Computed values

Formula	Space group	Method	Conventional cell volume (hexagonal axes) [Å³]	Number of formula units Z
rhombohedral SnCSi6	R3m, No. 160	GFN1-xTB (tight binding)	474.4	3